Simulation summary

Calculations on Al7P2As3Sb2 in R3m with DFT (PBEsol) (remark: doubtful) yield a direction-averaged optical dielectric constant of 9.986 and a zero-frequency electronic refractive index (directional average) of 3.160.
Calculations on Au1 Pd2 Sc1 in P4/mmm with DFT (r2SCAN) yield an interband ε2 at 3 eV of 15 and an interband ε2 at 5 eV of 6.5.
Calculations on yavapaiite-type BaGe(PO4)2 in C2/m (at 300 K) with DFT (r2SCAN) yield a phonon frequency below which 50% of the heat is carried of 85 1/cm and a phonon frequency below which 90% of the heat is carried of 326 1/cm.
Calculations on Au1 Y1 Zn1 in P63/mmc with DFT (r2SCAN) yield a nearest-neighbour Au–Zn distance of 2.61 Å and a nearest-neighbour Y–Au distance of 3.14 Å.
With hybrid DFT (HSE06), we obtain for Al1 O1 Sc2 Ti1 in P4/mmm a lowest optical phonon frequency at Γ (imaginary shown as negative) of 169.2 1/cm.
With DFT (r2SCAN), we obtain for B1 Si3 Ti5 in P63/mcm a shear modulus μ of 121 GPa and an elastic modulus (E) of 291 GPa.
With DFT (r2SCAN), we obtain for AuPb2 on ZnO(000-1) an interfacial energy per unit area (γ_int) of 0.90 J m-2.
Calculations on C14H12S6 in C2/c with r2SCAN+rVV10 yield an elastic tensor component C44 of 1.9 GPa, an elastic tensor component C55 of 13.3 GPa, an elastic tensor component C66 of 3.7 GPa, an elastic tensor component C15 of -3.5 GPa, an elastic tensor component C25 of -2.0 GPa and an elastic tensor component C35 of 3.5 GPa.
Calculations on Co2 Fe5 Ni3 in C2/m with DFT (r2SCAN) yield a mean Fe Bader volume of 10.8 Å^3, a mean Co Bader volume of 12.0 Å^3 and a mean Ni Bader volume of 12.0 Å^3.
With r2SCAN+rVV10 shifted to the HSE06 gap, we obtain for Ga1 La1 Te2 in P21/m a long-wavelength index of refraction of 3.63, an electronic contribution to the dielectric constant of 13.2, a refractive index n (λ = 589 nm) of 4.50, a Δn (long-wavelength limit) of 0.265, a Δn at 589 nm of 0.650 and a direct optical absorption onset E_onset at 1 μm⁻¹ of 1.57 eV.
Calculations on As4 Ca3 Cu3 O16 in C2 with r2SCAN+U yield a depth of the opposite-spin VBM below the overall VBM of 0.08 eV and a spin splitting between the conduction band edges of 0.00 eV.
With r2SCAN+U, we obtain for Mn1 O8 P2 in C2/c a frequency of the highest phonon mode of 1256 1/cm, a highest LO phonon frequency at Γ of 1230 1/cm, a phonon band center of 527 1/cm, an equivalent Debye temperature for the first phonon frequency moment of 1010 K, a largest frequency gap in the phonon band structure of 142 1/cm and a zero-point energy correction of 97.9 meV atom⁻¹.